LaFe2CoSi2 [P6/mmm] by DFT (PBE) (remark: another spin order may be lower) => total magnetic moment 1.51 μB/formula unit
Hg2NiWO6 [Imm2] by r2SCAN meta-GGA => net moment 0.00 μB/formula unit
HfTaZnGa4Ge [Pmm2] by r2SCAN meta-GGA => net moment 0.00 μB per formula unit
Ca2OsSiI [R3m] by r2SCAN meta-GGA => magnetic moment 0.00 μB per formula unit
W15Sn2Bi3 [P4/mmm] by r2SCAN+rVV10 => magnetic moment per formula unit 0.00 μB
K2LiAlF6 [P-3m1] by r2SCAN0 => net moment per formula unit 0.00 μB
Mn2BiSb2O7 [Cmc21] by r2SCAN meta-GGA => net moment per formula unit 0.00 μB
Zr5Si3B [P63/mcm] by r2SCAN meta-GGA => total magnetic moment 0.00 μB/formula unit
NiCu [Pm-3m] by DFT (PBE) (remark: doubtful) => magnetic moment 0.19 μB/formula unit
Mn4Co3Ni [I4/mmm] by DFT (PBEsol) => total magnetic moment 16.91 μB/formula unit
ZrFe2Ir5 [I4/mmm] by DFT (PBE) => magnetic moment 0.00 μB/formula unit
HfTaC2 [R-3m] by r2SCAN meta-GGA => net moment 0.00 μB per formula unit
anti-Th3P4-type Gd4Sb3 by r2SCAN+rVV10 => total magnetic moment per formula unit 31.00 μB
PdP4S5 [Pbca] by r2SCAN+rVV10 => magnetic moment 0.00 μB/formula unit
double perovskite La2MgGeO6 by DFT (PBE) => total magnetic moment 0.00 μB/formula unit
Rb2ReF6 [P-3m1] by vdW-DF-C09 (remark: other calculations of this phase find no net moment) => magnetic moment 3.00 μB/formula unit
TlGeBO5 [C2/c] by r2SCAN meta-GGA => magnetic moment 0.00 μB/formula unit
MoGeO4 [Cmmm] by DFT-LDA => total magnetic moment 0.00 μB/formula unit
CaVO(AsO4) [P21] by r2SCAN meta-GGA => total spin moment per formula unit 2.0 μB
TiSi2N4 [R-3m] by r2SCAN meta-GGA => net moment 0.00 μB/formula unit
Cu12Hg5InSn5BTe24 [P1] by HSEsol => net magnetic moment 0.00 μB/formula unit
TlCd2O2(BO3) [C2/m] by r2SCAN meta-GGA => total spin moment per formula unit 0.00 μB
YCu3O6 [C2/m] by r2SCAN+U+rVV10 => net moment per formula unit 0.00 μB
Ti3SnN [Cmcm] by r2SCAN meta-GGA => net magnetic moment 0.00 μB/formula unit
Fe2C [I4/mcm] by WC (remark: another spin order may be lower) => total magnetic moment per formula unit 3.46 μB
TiFeAlC [P4/nmm] by r2SCAN meta-GGA => magnetic moment 0.00 μB/formula unit
MnFe3Al4 [P4/mmm] by r2SCAN meta-GGA => total spin moment 0.52 μB per formula unit
CdGa2Te4 [I-42m] by HSEsol => net magnetic moment 0.00 μB per formula unit
Sr3Au2O4 [P-1] by r2SCAN meta-GGA => total spin moment 0.00 μB/formula unit
Y2AlSi2 [Immm] by r2SCAN meta-GGA => magnetic moment per formula unit 0.00 μB
CrSi2 [Fm-3m] by PW91 (remark: another spin order may be lower) => total spin moment 2.46 μB per formula unit
ScZrV2Ge2 [P4mm] by r2SCAN meta-GGA => magnetic moment 0.00 μB per formula unit